cubic Ge(111) covered by monoclinic CaAl4O7(110) by r2SCAN+rVV10 => interfacial work of separation 1.39 J m-2, shortest interfacial contact distance 1.90 Å, interface dipole -1.62 eV
rhombohedral MoS2(0001) covered by trigonal Ge2As2Te5(0001) by r2SCAN+rVV10 => interfacial work of separation 0.288 J m-2, shortest interfacial contact distance 3.58 Å, interface dipole -0.148 eV
monoclinic HfS3(001) covered by monoclinic HfZrO4(001) [ferroelectric hafnia (100)] by r2SCAN+rVV10 => interfacial work of separation 0.354 J m-2, shortest interfacial contact distance 3.04 Å, interface dipole 0.297 eV
CuAu(101)/W2C(101) interface by r2SCAN+rVV10 => interfacial work of separation 3.08 J m-2, W_adh (upper limit 2 × metal surface energy) 2.81 J m-2, angle of contact 0 deg, equilibrium interface separation d_eq 1.89 Å
orthorhombic CsCuO(100) covered by cubic NaF(100) by r2SCAN+rVV10 => interfacial work of separation 0.302 J m-2, shortest interfacial contact distance 2.48 Å, interface dipole 0.135 eV
P63/mmc ZrNi3(10-10) on R-3m Bi2Se3(0001) by r2SCAN+rVV10 (remark: this method failed a lab check: work of separation) => interfacial work of separation 1.82 J m-2
rhombohedral KBrO3(11-20) covered by monoclinic ZrSe3(001) by r2SCAN+rVV10 => interfacial work of separation 0.21 J m-2, shortest interfacial contact distance 3.06 Å, interface dipole -0.10 eV
cubic Mo3Ga(111) covered by orthorhombic PtGe(011) by r2SCAN+rVV10 => interfacial work of separation 3.75 J m-2, shortest interfacial contact distance 2.49 Å, contact potential 0.83 eV
P4/mmm NbRu(101) on P3121 Te(10-10) by r2SCAN+rVV10 (remark: this method failed a lab check: work of separation) => interfacial work of separation 2.75 J m-2
P-3m1 PtTe2(0001) on I4/mcm Ta5Ge3(110) by r2SCAN+rVV10 => interfacial work of separation 1.92 J m-2, shortest interfacial contact distance 2.71 Å, contact potential 0.348 eV
cubic Lu2O3(100) covered by cubic Au(111), coincidence cell 3 by r2SCAN+rVV10 (remark: this method failed a lab check: work of separation) => interfacial work of separation 1.15 J m-2
cubic SiGe(110) covered by cubic BeTe(110) by r2SCAN+rVV10 => interfacial work of separation 1.80 J m-2, shortest interfacial contact distance 2.23 Å, interface dipole -0.591 eV
cubic ScB12(110) covered by cubic NiSi2(110) by r2SCAN+rVV10 => interfacial work of separation 3.14 J m-2, shortest interfacial contact distance 2.04 Å, contact potential -0.721 eV
orthorhombic Ni2Ge(001) covered by cubic LaPd3(110) by r2SCAN+rVV10 => interfacial work of separation 3.11 J m-2, shortest interfacial contact distance 2.42 Å, contact potential -0.42 eV
rhombohedral Sb2Te2Se(0001) covered by cubic Ag(111) by r2SCAN+rVV10 (remark: this method failed a lab check: work of separation) => interfacial work of separation 0.76 J m-2
Fm-3m ScAs(100) on I4/mmm Ba3In2O6(001) by r2SCAN+rVV10 (remark: this method failed a lab check: work of separation) => interfacial work of separation 0.84 J m-2
I4/mmm ZrH2(101) on P63/mmc Ru(10-10), fit 2 by r2SCAN+rVV10 => interfacial work of separation 3.83 J m-2, shortest interfacial contact distance 1.74 Å, contact potential -0.868 eV
hexagonal AcBr3(10-11) covered by cubic TiN(100) by r2SCAN+rVV10 (remark: this method failed a lab check: work of separation) => interfacial work of separation 0.308 J m-2
cubic SrTiO3(100) covered by tetragonal Cu2S(101) by r2SCAN+rVV10 => interfacial work of separation 0.79 J m-2, shortest interfacial contact distance 1.88 Å, interface dipole 1.94 eV
hexagonal CdS(11-20) covered by tetragonal CaMoO4(112) by r2SCAN+rVV10 => interfacial work of separation 0.66 J m-2, shortest interfacial contact distance 2.44 Å, interface dipole -0.25 eV
C2/m In2Si2O7(010) on Fm-3m BaSe(100) by r2SCAN+rVV10 => interfacial work of separation 1.25 J m-2, shortest interfacial contact distance 2.52 Å, interface dipole 0.608 eV
rhombohedral Ca2PI(10-14) covered by cubic Cu3TaTe4(110) by r2SCAN+rVV10 => interfacial work of separation 0.580 J m-2, shortest interfacial contact distance 2.26 Å, interface dipole 0.806 eV
P21/c Pt5Se4(001) on I4/mcm CuAl2(101) by r2SCAN+rVV10 => interfacial work of separation 1.75 J m-2, shortest interfacial contact distance 2.41 Å, contact potential 0.680 eV
Cmcm KCuO2(110) on F-43m SiC(111)B by r2SCAN+rVV10 => interfacial work of separation 1.93 J m-2, shortest interfacial contact distance 1.51 Å, interface dipole -2.48 eV